First-principles data

| Formula | Space group | Theory | Result |
|---|---|---|---|
| PbGe11 | P3m1 | GFN1-xTB (tight binding) | conventional cell volume (12 atoms) 306.5 Å³ |
| monoclinic K3MnO3 | P2_1/c, #14 | r²SCAN | conventional cell volume 501.8 Å³; number of atoms in the cell 28 |
| pseudobrookite-type MgTi2O5 | - | optB88-vdW | conventional cell volume 368.3 Å³; number of formula units Z 4; volume per atom 11.51 Å³ |
| FrRbCu2Te2 | C2/m | r²SCAN | conventional cell volume (Z = 2) 394.4 Å³ |